We ran BEEF-vdW on Li2HgGeS2Se2 in No. 42 and found that its conventional cell volume is 761.7 Å³ and its number of formula units Z is 4.